Formula, Space group, Method, Remark, Magnetic moment per formula unit [μB]
Ba3Eu3Ca2Mg4, I4/mmm, DFT (r2SCAN), not the ground state, 23.15
Sr3TaO6, C2/m, DFT (r2SCAN), -, 1.0
Co5 Ni1 Ti1, "P4/mmm, no. 123", WC, another spin order may be lower, 7.55
B2 Co1 O6 Sr2, "P2₁/c, no. 14", PBE+U, -, 0.00